First-principles data

HSE06 predicts that Sr3CoIrO6 (space group No. 15) has a calculated band gap of 1.74 eV. r²SCAN gives Eu2Pt2O7 pyrochlore a net moment of 1.09 μB per atom. r2SCAN+U predicts that RbPuNbO6 (space group No. 5) has a site moments (Pu) of 1.71 μB. r2SCAN+U gives Ti6CCl14 (space group Cmce) a density of 2.78 g/cm³ and an energy above competing phases of 69 meV/atom. r2SCAN+SOC gives electron transport in ordered Mg0.5Zn0.5SiP2 (space group No. 82) a Seebeck coefficient at 600 K (doping 1e+18 per cm³) of -473 μV/K, a Seebeck coefficient at 600 K (doping 1e+19 per cm³) of -282 μV/K, a Seebeck coefficient at 600 K (doping 1e+20 per cm³) of -145 μV/K and a Seebeck coefficient at 600 K (doping 1e+21 per cm³) of -65 μV/K. r²SCAN gives Y6Mg23Au (space group No. 225) a volume of 24.5 Å³ per atom. r²SCAN gives a randomly substituted solid solution of LaCu0.125Al0.875O3 (space group No. 167) a mean nearest neighbour distances (Cu–O) of 1.95 Å and a mean nearest neighbour distances (Al–O) of 1.90 Å. r²SCAN predicts that Nb2RuPd3Si4 (space group No. 115) (at 15 GPa) has a lattice constant a of 3.693 Å, a lattice constant c of 10.47 Å, a density of 8.360 g/cm³, a mean distance to the nearest neighbour of 2.401 Å and a mean distance from the Pd site to its first shell of neighbours of 2.504 Å. r2SCAN+rVV10 gives RbCeTeSe (space group No. 160) a field gradient Vzz (Se) of -0.21 ×10²¹ V/m² and a field gradient's asymmetry (Se) of 0.07. mBEEF gives ZrWGe (space group No. 129) a volume of 17.3 Å³ per atom. r²SCAN gives HfPd2Ga2 (space group No. 59) a mean Bader charge (Hf) of 1.55 e, a mean Bader charge (Pd) of -0.88 e and a mean Bader charge (Ga) of 0.10 e. r2SCAN+rVV10 and r2SCAN gives SrCd2Sb2 (space group No. 164) an electron Frohlich coupling of 0.298, an electron polaron binding of 5.8 meV, an electron polaron mass of 0.12 m_e, a hole Frohlich coupling of 0.371, a hole polaron binding of 7.3 meV and a hole polaron mass of 0.26 m_e. r²SCAN predicts that CuSc2Se4 (space group No. 227) has a volume of 23.0 Å³ per atom. HSE06+SOC predicts that holes in the valence band of perovskite SrHfS3 has a Seebeck coefficient at 900 K (doping 1e+18 per cm³) of 668 μV/K, a Seebeck coefficient at 900 K (doping 1e+19 per cm³) of 470 μV/K, a Seebeck coefficient at 900 K (doping 1e+20 per cm³) of 282 μV/K and a Seebeck coefficient at 900 K (doping 1e+21 per cm³) of 138 μV/K. HSE06 predicts that Ge replacing Al adjacent to Zn replacing Al (Ge_Al–Zn_Al) in α-Al2O3 (space group No. 167) has a binding energy (positive if they attract) (Ge_Al(+1) + Zn_Al(+1) → Ge_Al–Zn_Al(+2)) of -0.36 eV, a binding energy (positive if they attract) (Ge_Al(+1) + Zn_Al(0) → Ge_Al–Zn_Al(+1)) of 0.10 eV, a binding energy (positive if they attract) (Ge_Al(+1) + Zn_Al(-1) → Ge_Al–Zn_Al(0)) of 0.68 eV and a binding energy (positive if they attract) (Ge_Al(-1) + Zn_Al(-1) → Ge_Al–Zn_Al(-2)) of -0.37 eV. r2SCAN+rVV10 with HSE06 band edges predicts that O on S's site in MoS2 (space group P63/mmc) (in the growth that favours it most) (remark: The perfect crystal gains by a distortion that a defect or a carrier set off in another calculation, so it is probably unstable at 0 K, and these numbers are for the undistorted form) has a formation energy with Fermi level at valence band top (charge 0) of 0.45 eV, a formation energy with Fermi level at valence band top (charge -1) of 2.37 eV and a formation energy with Fermi level at valence band top (charge -2) of 4.18 eV. r2SCAN+rVV10 predicts that Ba7Bi2AsO2 (space group No. 139) has a width of hyperbolic range of 0.15 eV and a mean interband ε2 from 800 to 2500 nm of 3.1. HSE06+SOC predicts that electron transport in Lu4Hf3O12 (space group No. 2) has a Seebeck coefficient at 300 K (doping 1e+18 per cm³) of -480 μV/K, a Seebeck coefficient at 300 K (doping 1e+19 per cm³) of -289 μV/K, a Seebeck coefficient at 300 K (doping 1e+20 per cm³) of -148 μV/K and a Seebeck coefficient at 300 K (doping 1e+21 per cm³) of -58 μV/K. r2SCAN+SOC predicts that Na5NbO5 (space group No. 15) has a r2SCAN gap with the coupling of 3.14 eV. r²SCAN gives Ba3Ir4Ge4 (space group No. 217) a unscreened plasma energy of free electrons of 2.74 eV, a lowest plasmon of 12.59 eV, a sunlight absorbed by an opaque piece of 54 %, a daylight through a 10 nm film of 32 % and a mean interband ε2 from 800 to 2500 nm of 19. r2SCAN+rVV10 gives SbAsF8 (space group No. 11) a field gradient Vzz (Sb) of 7.34 ×10²¹ V/m², a field gradient's asymmetry (Sb) of 0.52, a quadrupole coupling size (Sb) of 96.4 MHz, a highest NQR line (Sb) of 27.6 MHz, a field gradient Vzz (As) of -31.0 ×10²¹ V/m² and a field gradient's asymmetry (As) of 0.90. PBEsol gives CaSiP2O8 (space group No. 12) an energy of formation of -2.66 eV per atom. r2SCAN+rVV10 gives Pt9As6Te2 (space group Fm-3m) a shear modulus of 30 GPa and a Young's modulus of 82 GPa. r²SCAN predicts that Ca2Ga2GeO7 (space group No. 4) has an elastic constant (C44) of 58.1 GPa, an elastic constant (C55) of 32.2 GPa, an elastic constant (C66) of 13.0 GPa, an elastic constant (C15) of -0.7 GPa, an elastic constant (C25) of -1.3 GPa and an elastic constant (C35) of -2.6 GPa.